At the r²SCAN level, tetragonal NiPtAl2 in P4/mmm, #123 shows an imaginary dielectric function ε2 (interband only) at 3 eV of 11 and an imaginary dielectric function ε2 (interband only) at 5 eV of 6.7.
At the r²SCAN level, orthorhombic Rh8InSb2 in Immm, #71 shows an imaginary dielectric function ε2 (interband only) at 0.5 eV of 97, an imaginary dielectric function ε2 (interband only) at 0.75 eV of 84, an imaginary dielectric function ε2 (interband only) at 1 eV of 66, an imaginary dielectric function ε2 (interband only) at 1.25 eV of 55, an imaginary dielectric function ε2 (interband only) at 1.5 eV of 44 and an imaginary dielectric function ε2 (interband only) at 2 eV of 26.
At the r²SCAN level, orthorhombic Ta3Nb2Ru in Imma, #74 shows an imaginary dielectric function ε2 (interband only) at 0.5 eV of 104, an imaginary dielectric function ε2 (interband only) at 0.75 eV of 46, an imaginary dielectric function ε2 (interband only) at 1 eV of 30, an imaginary dielectric function ε2 (interband only) at 1.25 eV of 28, an imaginary dielectric function ε2 (interband only) at 1.5 eV of 28 and an imaginary dielectric function ε2 (interband only) at 2 eV of 24.
At the r²SCAN level, orthorhombic ZrTaPd4 in Cmmm, #65 shows an imaginary dielectric function ε2 (interband only) at 0.5 eV of 32, an imaginary dielectric function ε2 (interband only) at 0.75 eV of 25, an imaginary dielectric function ε2 (interband only) at 1 eV of 18, an imaginary dielectric function ε2 (interband only) at 1.25 eV of 12, an imaginary dielectric function ε2 (interband only) at 1.5 eV of 9.3 and an imaginary dielectric function ε2 (interband only) at 2 eV of 11.
According to r²SCAN, orthorhombic Y6PtAg5 in Cmmm, #65 has an imaginary dielectric function ε2 (interband only) at 3 eV of 5.1 and an imaginary dielectric function ε2 (interband only) at 5 eV of 6.7.
According to r²SCAN, tetragonal HfZr2TiO in P4/mmm, #123 has an imaginary dielectric function ε2 (interband only) at 3 eV of 13 and an imaginary dielectric function ε2 (interband only) at 5 eV of 9.0.
According to r²SCAN, Ca3Al2 in C2/c has an imaginary dielectric function ε2 (interband only) at 3 eV of 4.7 and an imaginary dielectric function ε2 (interband only) at 5 eV of 4.6.
At the r²SCAN level, trigonal Ca3Pd4Sn2P2 in P-3m1, #164 shows an imaginary dielectric function ε2 (interband only) at 0.5 eV of 14, an imaginary dielectric function ε2 (interband only) at 0.75 eV of 10, an imaginary dielectric function ε2 (interband only) at 1 eV of 10, an imaginary dielectric function ε2 (interband only) at 1.25 eV of 6.7, an imaginary dielectric function ε2 (interband only) at 1.5 eV of 4.5 and an imaginary dielectric function ε2 (interband only) at 2 eV of 16.
At the r²SCAN level, tetragonal CaPd9Sn2 in P4/mmm, #123 shows an imaginary dielectric function ε2 (interband only) at 0.5 eV of 39, an imaginary dielectric function ε2 (interband only) at 0.75 eV of 41, an imaginary dielectric function ε2 (interband only) at 1 eV of 46, an imaginary dielectric function ε2 (interband only) at 1.25 eV of 50, an imaginary dielectric function ε2 (interband only) at 1.5 eV of 39 and an imaginary dielectric function ε2 (interband only) at 2 eV of 24.
At the r²SCAN level, monoclinic Y2Ir2Ga3 in C2/m, #12 shows an imaginary dielectric function ε2 (interband only) at 0.5 eV of 36, an imaginary dielectric function ε2 (interband only) at 0.75 eV of 35, an imaginary dielectric function ε2 (interband only) at 1 eV of 29, an imaginary dielectric function ε2 (interband only) at 1.25 eV of 27, an imaginary dielectric function ε2 (interband only) at 1.5 eV of 20 and an imaginary dielectric function ε2 (interband only) at 2 eV of 14.
At the r²SCAN level, Fe7Zn in I4/mmm shows an imaginary dielectric function ε2 (interband only) at 3 eV of 17 and an imaginary dielectric function ε2 (interband only) at 5 eV of 5.4.
According to r²SCAN, monoclinic Ta3Mo7 in C2/m, #12 has an imaginary dielectric function ε2 (interband only) at 0.5 eV of 32, an imaginary dielectric function ε2 (interband only) at 0.75 eV of 33, an imaginary dielectric function ε2 (interband only) at 1 eV of 35, an imaginary dielectric function ε2 (interband only) at 1.25 eV of 37, an imaginary dielectric function ε2 (interband only) at 1.5 eV of 34 and an imaginary dielectric function ε2 (interband only) at 2 eV of 23.
According to r²SCAN, cubic Ti6PtSn in Pm-3, #200 has an imaginary dielectric function ε2 (interband only) at 3 eV of 13 and an imaginary dielectric function ε2 (interband only) at 5 eV of 8.2.
According to r²SCAN, orthorhombic TaAl in Cmmm, #65 has an imaginary dielectric function ε2 (interband only) at 3 eV of 13 and an imaginary dielectric function ε2 (interband only) at 5 eV of 9.2.
According to r²SCAN, Mg2NbIn4 in I4/mmm has an imaginary dielectric function ε2 (interband only) at 3 eV of 24 and an imaginary dielectric function ε2 (interband only) at 5 eV of 7.1.
According to r²SCAN, cubic BaPtGe in P213, #198 has an imaginary dielectric function ε2 (interband only) at 0.5 eV of 19, an imaginary dielectric function ε2 (interband only) at 0.75 eV of 20, an imaginary dielectric function ε2 (interband only) at 1 eV of 21, an imaginary dielectric function ε2 (interband only) at 1.25 eV of 22, an imaginary dielectric function ε2 (interband only) at 1.5 eV of 20 and an imaginary dielectric function ε2 (interband only) at 2 eV of 13.